DFT results

1. tetragonal As1 Cu1 In2 Se2 (space group #119): r²SCAN+rVV10 total solar absorptance of an opaque surface 69 %, visible light transmittance of a 10 nm film 53 %, hyperbolic bandwidth 0.00 eV, mean ε2 over 800–2500 nm (interband only, no Drude term) 3.7
2. tetragonal C1 La4 Sn2 (space group #139): r2SCAN meta-GGA total solar absorptance of an opaque surface 55 %, visible light transmittance of a 10 nm film 33 %, hyperbolic bandwidth 0.00 eV, mean ε2 over 800–2500 nm (interband only, no Drude term) 20